First-principles data

crystal	symmetry	functional	maximum on-site magnetic moment [μB]	saturation magnetic polarisation J$_{s}$ [T]	magnetic energy difference ΔE = E$_{other}$ − E$_{FM}$ (lowest-energy other order) [meV per magnetic atom]
Gd4 O4 Se3	Amm2, no. 38	r2SCAN	6.86	0.00	-6